{"formula": "Na2LiBiO4", "sg": "P-1", "xc": "r2SCAN+rVV10", "conventional cell volume (Z = 2) [Å³]": 193.9}
{"formula": "Ca2PtO4", "sg": "Cmmm", "xc": "MACE-MPA-0 (machine-learned potential)", "unit-cell volume [Å³]": 204.4, "number of atoms in the cell": 14}
{"formula": "Be2C", "sg": "Fm-3m", "xc": "PBEsol", "volume of the unit cell [Å³]": 80.38, "number of formula units Z": 4}
{"formula": "Rb4Ba6Ni5Ir5O30", "sg": "R-3m", "xc": "r2SCAN", "volume of the unit cell (hexagonal axes) [Å³]": 2072, "number of atoms in the cell": 150}
{"formula": "SiGe", "sg": "Cm", "xc": "PBEsol", "unit cell volume [Å³]": 340.7, "number of formula units Z": 8}
{"formula": "CaEu(CO3)2", "sg": "R-3, #148", "xc": "r2SCAN", "unit cell volume (hexagonal axes) [Å³]": 396.3, "number of atoms in the cell": 30, "volume per atom [Å³]": 13.21}
{"formula": "Ag3AuSb4Te4", "sg": "Cm", "xc": "PBEsol", "volume of the unit cell [Å³]": 636.4, "number of formula units Z": 2, "volume per atom [Å³]": 26.52}
{"formula": "KBe2AsH2", "sg": "Cmcm, #63", "xc": "r2SCAN", "volume of the unit cell (Z = 4) [Å³]": 379.4}